Simulation summary

| Formula | Symmetry | Theory | Remark | Result |
|---|---|---|---|---|
| InAg₅ | P-62m, no. 189 | MACE-MPA-0 (machine-learned potential) | - | unit cell volume (6 atoms) 112.1 Å³ |
| FeMn | R-3m, no. 166 | MEAM (force field) | - | cell volume (hexagonal axes, 6 atoms) 72.56 Å³; volume per atom 12.09 Å³ |
| GaHg₂CuTeS₃ | Cm, no. 8 | PBEsol | - | volume of the conventional unit cell 378.5 Å³; number of formula units Z 2; volume per atom 23.66 Å³ |
| Ge₄SSe₃ | Pm, no. 6 | rev-vdW-DF2 | - | unit-cell volume (8 atoms) 182.6 Å³ |
| Co₂MoTi₃ | P-3m1, no. 164 | r2SCAN | - | cell volume V 82.61 Å³; number of formula units Z 1 |
| MoO₃ | P4/nmm, no. 129 | PBEsol | - | unit-cell volume 112.2 Å³; number of formula units Z 2 |
| CrPAs | C2/m, no. 12 | SevenNet-l3i5 (machine-learned potential) | - | volume of the unit cell (12 atoms) 169.4 Å³; volume per atom 14.12 Å³ |
| Ge5S2SeTe2 | C2/m | r2SCAN | - | volume of the conventional unit cell 459.1 Å³; number of formula units Z 2; volume per atom 22.96 Å³ |
| WGeSi | Cmmm, no. 65 | MACE-MPA-0 (machine-learned potential) | - | volume of the unit cell 173.0 Å³; number of atoms in the cell 12; volume per atom 14.42 Å³ |
| MnNi3Ga2 | P-3m1 | r2SCAN+rVV10 | - | conventional cell volume 71.30 Å³; number of formula units Z 1; volume per atom 11.88 Å³ |
| CdPtW | P4/nmm, no. 129 | r2SCAN | - | cell volume 101.3 Å³; number of formula units Z 2 |
| Nb₂BaO₆ | Pmma, no. 51 | r2SCAN | - | cell volume 253.9 Å³; number of formula units Z 2; volume per atom 14.10 Å³ |
| HfCu₂Ba₂S₅ | C2/m, no. 12 | HSE06 | - | conventional cell volume (Z = 2) 448.6 Å³ |
| ScPS2Se2 | C2 | r2SCAN+D3(BJ) | - | conventional cell volume (12 atoms) 291.4 Å³ |
| CrMo₂WN₄ | P-3m1, no. 164 | LDA | - | unit cell volume 74.34 Å³; number of atoms in the cell 8; volume per atom 9.293 Å³ |
| Ca7Co3O10 | P1 | r2SCAN+U | - | unit cell volume 251.6 Å³; number of formula units Z 1; volume per atom 12.58 Å³ |
| InGaAsSb | R3m, no. 160 | vdW-DF-cx | - | unit-cell volume (hexagonal axes, 12 atoms) 352.0 Å³; volume per atom 29.33 Å³ |
| Au8InSi2 | C2/m | r2SCAN | - | volume of the unit cell 406.1 Å³; number of formula units Z 2 |
| MnBN₂ | P-6m2, no. 187 | rVV10 | - | unit cell volume (Z = 1) 50.63 Å³; volume per atom 12.66 Å³ |
| HgGeSe | Pmn2₁, no. 31 | vdW-DF2 | doubtful: it relaxed to a cell whose proportions differ from the given one's by over 8% | cell volume V 203.5 Å³; number of formula units Z 2 |
| BiCuCl₄ | C2/m, no. 12 | r2SCAN+D3(BJ)-ATM | - | unit-cell volume (12 atoms) 306.3 Å³ |
| willemite-II Si₃N₄ | - | PET-MAD-S 1.6+D3(BJ) (machine-learned potential) | - | cell volume 265.5 Å³; number of formula units Z 4 |
| Ge₃SnSi₂N₈ | P1, no. 1 | PET-MAD-S 1.6 (machine-learned potential) | - | volume of the unit cell 157.7 Å³; number of formula units Z 1; volume per atom 11.26 Å³ |
| ZnLuMg | P-62m, no. 189 | LDA | - | unit-cell volume 179.9 Å³; number of atoms in the cell 9 |